Computed values

Formula, Symmetry, System, Method, Remark, Result
Br2Cl6I3Sb, No. 2, at 4.5 GPa, HSE06+D3(BJ), -, calculated smallest direct gap 1.982 eV
Ag2Al2STe3, No. 5, "S antisite on the Al site, in the growth that favours it most", r2SCAN+rVV10 with HSE06 band edges, further charges may be stable, formation energy with Fermi level at valence band top (charge +1) 2.99 eV; formation energy with Fermi level at valence band top (charge -1) 3.18 eV; formation energy with Fermi level at valence band top (charge -2) 4.67 eV; formation energy with Fermi level at valence band top (charge -3) 6.42 eV
marcasite-type ruthenium diantimonide, -, -, r2SCAN+SOC, "The undoped crystal's own electrons and holes change the coefficient by 10 μV/K or more up to 10¹⁸ per cm³ at 300 K, up to 10²⁰ at 600 K and up to 10²⁰ at 900 K, and the second set's often at heavier doping and lower temperature too. Those values hang on the gap, and on giving electrons and holes the same relaxation time. HSE06 gives these bands a gap of 0.52 eV", "undoped conductivity over relaxation time (c, 300 K) 0.072 ×10¹⁸ per Ω m s; undoped conductivity over relaxation time (c, 600 K) 1.2 ×10¹⁸ per Ω m s; undoped conductivity over relaxation time (c, 900 K) 4.7 ×10¹⁸ per Ω m s"
As2GaIn3N2, No. 8, +1% biaxial strain in the (010) plane, DFT-r2SCAN, -, calculated band gap 0.00 eV
C12H12NaO12Sm, C2221, -, r2SCAN+rVV10, -, mean Bader basin volume (Na) 8.8 Å³; mean Bader basin volume (Sm) 14.6 Å³; mean Bader basin volume (H) 4.0 Å³; mean Bader basin volume (C) 8.4 Å³; mean Bader basin volume (O) 16.8 Å³
a-TiO2-Bi2O3 (molar ratio 93.6:6.4), -, -, r2SCAN+rVV10, a learned potential made the glass, Cahill-Pohl minimum thermal conductivity at 300 K 1.1 W/(m K); Cahill-Pohl minimum thermal conductivity at high temperature 1.2 W/(m K); longitudinal speed of sound 5.67 km/s; transverse speed of sound 2.92 km/s
Co3Ga16Y4, No. 123, -, DFT-r2SCAN, -, states at the Fermi level 0.16 per eV per atom
Ta2Si (ditantalum silicide), No. 164, -3% biaxial strain in the (10-10) plane, DFT (LDA), -, volume 16.5 Å³/atom